Calculated properties

trigonal HfZr4S3Se7 (#156) | PET-OMat-S+D3(BJ) (machine-learned potential) | lowest optical phonon frequency at Γ (imaginary shown as negative): 16.82 cm-1